crystal  method  remark  harmonic vibrational heat capacity per unit mass at 500 K [J/g·K]  harmonic vibrational heat capacity per unit mass at 600 K [J/g·K]
amorphous Hf67Al22Ti11 oxide  r²SCAN+rVV10  a learned potential made the glass  0.394  0.409